crystal	symmetry	system	theory	remark	E_vac − E_F [eV]
A15 V3As	Pm-3n	(310) surface	r2SCAN	-	4.01
Hf-Rh-Al compound Hf6Rh7Al16	Fm-3m	(111) facet, top layer 3 Hf, then 3 Al	r2SCAN	-	3.96
Sr-Au-Al compound SrAu3Al2	Pnma	(101) facet, top layer 2 Au, then Sr and 2 Al	r2SCAN	-	3.08
HfCoSi3 (hafnium cobalt silicide)	Cmmm	(100) facet, t_film = 5.7 Å	HSE06	-	4.76
Mn2Co3Si	Cmmm	(132) surface	r2SCAN	-	4.55
B2 OsSi (211)	-	-	r2SCAN	-	4.99
La3IrSn3Ge2 (lanthanum iridium tin germanide)	P-62m	(10-10) facet, t_film = 19.8 Å	r2SCAN	doubtful: the cells may differ in a second way, such as a distortion that only some of them made, so their differences needn't come from the stated change	2.66
Pd5Se4 (palladium selenide)	I4/m	(100) facet	r2SCAN	-	5.12
Ta-Mo compound Ta4Mo	-	(001) slab, ≈8-Å-thick layer, film plane {100} in the underlying cubic frame, outermost Ta exchanged for V	r2SCAN	-	3.41
Ti-V compound TiV5	C2/m	(31-2) facet	PBEsol	-	3.84
SrPtSi2 (strontium platinum silicide)	Cmcm	(001) facet	r2SCAN+rVV10	-	3.75
ThC (thorium carbide)	-	(001) slab, approximately 8 Å thick	PBEsol+SOC	-	2.71
Tc4N	C2/m	(001) surface	r2SCAN	-	4.96
Hf3GaN	Cmcm	(010) surface, ending in half a plane of Ga over 2 Hf	r2SCAN	-	4.93
WB4	Immm	(001) surface	r2SCAN	-	5.22
Sc-Pt-Zn compound ScPt5Zn4	P4/mmm	(101) facet, t_film = 11.4 Å	HSE06	-	4.44